Q: What does r²SCAN give for MgRuGa2 in P21/c?
A: The cell volume (Z = 4) is 263.4 Å³.

Task: estimate the GGA-PBE result for Al2Ga6AsP5Sb2 in Pm.
Answer: cell volume (16 atoms) 373.4 Å³

Task: estimate the GGA-PBEsol result for InZnAgBa in R3m.
Answer: cell volume (hexagonal axes, 12 atoms) 327.2 Å³

Task: estimate the r²SCAN result for Re2CaBa2N6 in C2/m.
Answer: cell volume (Z = 2) 407.7 Å³

Q: What does r²SCAN give for BeNi7 in Fm-3m?
A: The cell volume is 326.7 Å³ and the number of atoms in the cell is 32.

Task: estimate the HSE result for Au3RbTe2 in P-3m1.
Answer: cell volume 217.6 Å³ and number of formula units Z 1

Task: estimate the r²SCAN+rVV10 result for SnS in P3m1.
Answer: cell volume (Z = 1) 55.32 Å³

Q: What does r²SCAN give for Nb2LuYO8 in I-4?
A: The cell volume is 291.5 Å³ and the number of formula units Z is 2.

Q: What does r²SCAN give for FeNa2GeS4 in I-4?
A: The cell volume is 367.8 Å³, the number of atoms in the cell is 16 and the volume per atom is 22.99 Å³.

Task: estimate the PBE+D3(BJ) result for GaTlSeTe in P-6m2.
Answer: cell volume (Z = 2) 238.5 Å³ and volume per atom 29.81 Å³

Q: What does PET-OMat-S (machine-learned potential) give for Cd4SSe2Te in R3m?
A: The cell volume (hexagonal axes, 24 atoms) is 730.9 Å³ and the volume per atom is 30.46 Å³.

Q: What does HSE give for Ni2TaSi2 in I4/mmm?
A: The cell volume (Z = 2) is 126.0 Å³ and the volume per atom is 12.60 Å³.

Q: What does vdW-DF-cx give for YLaO2I2 in Imma?
A: The cell volume (24 atoms) is 589.9 Å³.

Q: What does GGA-PBEsol give for In2PSb in P2_1/m?
A: The cell volume is 186.7 Å³ and the number of atoms in the cell is 8.

Q: What does r²SCAN give for FeRh2Zn in Fm-3m?
A: The cell volume (Z = 4) is 212.0 Å³.

Q: What does r²SCAN give for Ti2AlSi2 in Immm?
A: The cell volume (10 atoms) is 149.2 Å³.

Task: estimate the GGA-PBE result for ilmenite-type ZnSiO3.
Answer: cell volume (hexagonal axes, 30 atoms) 280.4 Å³

Q: What does HSE give for MoF3 in R-3c?
A: The cell volume (hexagonal axes) is 377.5 Å³ and the number of atoms in the cell is 24.

Q: What does r²SCAN give for cubic In2O3?
A: The cell volume (80 atoms) is 1055 Å³.

Task: estimate the GGA-PBEsol result for SnCd2SiP4 in I-4.
Answer: cell volume (16 atoms) 367.2 Å³ and volume per atom 22.95 Å³

Task: estimate the r²SCAN result for Sn4Si3C in P3m1.
Answer: cell volume 197.8 Å³ and number of atoms in the cell 8

Q: What does r²SCAN0 give for calcium ferrite-type MgAl2O4 in Pnma?
A: The cell volume (Z = 4) is 234.4 Å³ and the volume per atom is 8.370 Å³.

Task: estimate the SCAN result for AlPt2Y in R-3m.
Answer: cell volume (hexagonal axes) 225.0 Å³ and number of atoms in the cell 12

Task: estimate the vdW-DF-cx result for ZnO in P4_2/mnm.
Answer: cell volume 100.7 Å³, number of formula units Z 4 and volume per atom 12.58 Å³